Calculations on tetragonal barium tungstate with r2SCAN yield a phonon cutoff frequency of 942 1/cm, an average phonon frequency of 341 1/cm, a T<sub>D</sub> derived from the average phonon frequency of 653 K, a maximum phonon gap of 410 1/cm, a ZPVE of 63.4 meV atom⁻¹ and a c<sub>V</sub>(298 K) of 0.300 J/(g K).
Calculations on CrFe2PtPd2 [C2/m] with BEEF-vdW yield a calculated energy gap of 0.00 eV.
Calculations on HfAuSi2 [P4/nmm] with HSE06 yield a formation energy from the elements of -0.33 eV/atom.
Calculations on cubic CuFe<sub>3</sub>O<sub>6</sub> [Ia-3] with r2SCAN+U yield a calculated minimum vertical gap between the valence and conduction bands of 0.55 eV.